Computed values

We ran HSE06+D3 on SnGe2N4 (#166) and found that its total spin moment is 0.00 μB per formula unit.
We ran r2SCAN meta-GGA on NaGaH4 (sodium gallium hydride) (#82) and found that its magnetic moment per formula unit is 0.00 μB.